Within r²SCAN, ordered Sn0.5Ge0.2Si0.3 [Imm2] is found to have a ΔHf of 0.1 eV/atom.